Crystal, Theory, Remark, Calculated Tauc gap [eV]
amorphous As23Se77, r²SCAN with HSE06's shift, "a learned potential made the glass; this method failed a lab check: Tauc gap, between like materials", 1.61